## HfSn5N8 (F-43m)
PBEsol results
cell volume: 738.0 Å³
number of atoms in the cell: 56